When In2Ga6Sn in P-3m1 is calculated with DFT-r2SCAN, the worst-axis resistivity scaling figure of merit ρ0 × λ is 14.3 ×10⁻¹⁶ Ω m².
We ran DFT-r2SCAN on Ca2ZnGa7 in P-4m2 and found that its worst-axis resistivity scaling figure of merit ρ0 × λ is 55.7 ×10⁻¹⁶ Ω m².
When Ba3Mg2Zn4 in C2/m is calculated with DFT-r2SCAN, the worst-axis resistivity scaling figure of merit ρ0 × λ is 42.3 ×10⁻¹⁶ Ω m².
When Sc3NiGa3Sn2 in P-62m is calculated with DFT-r2SCAN, the worst-axis resistivity scaling figure of merit ρ0 × λ is 21.2 ×10⁻¹⁶ Ω m².